DFT results

## Cu1 La5 Ni4 O20 Sr5 [No. 1], point defect C_i
DFT (r2SCAN) results
C–host binding energy for a single guest atom: -0.51 eV
lattice volume expansion due to a single carbon interstitial: 37.0 Å3
change in total cell magnetisation on addition of one carbon atom: 4 μ_B